[r²SCAN] CaLaIn2 (P4/mmm): (ρλ)_max (worst transport axis) = 19.4 ×10⁻¹⁶ Ω m²
[r2SCAN+U] actinium copper cobalt oxide Ac3Cu2CoO9 (P-3m1, No. 164): (ρλ)_max (worst transport axis) = 115 ×10⁻¹⁶ Ω m²
[r2SCAN+rVV10] intermetallic Ba2Ca2Rh (C2/m, No. 12): (ρλ)_max (worst transport axis) = 42.5 ×10⁻¹⁶ Ω m², current spin polarisation P = -4 %
[r²SCAN] strontium platinum boride SrPt4B4 (I4/m, No. 87): (ρλ)_max (worst transport axis) = 31.7 ×10⁻¹⁶ Ω m²